Calculated properties

formula	space group	lab value	functional	result
Nb2CoO6	Pbcn	static permittivity 22 (ceramic, at 6.7 GHz)	r²SCAN+U, with HSE06's ε∞	ε(0) 23.9
ZnNiCoF6	P-31c	-	r²SCAN+U	VB effective density of states at 300 K 1.3e+21 cm^-3; ΔE to next VB (same spin) 0.00 eV; energy spacing ΔE between the α- and β-spin valence-band tops 0.72 eV
Ag6CuPd2	C2/m	-	DFT-r2SCAN	atomic volume 16.1 Å³ per atom
IrTiZr	Imma	-	DFT-r2SCAN	atomic volume 17.5 Å³ per atom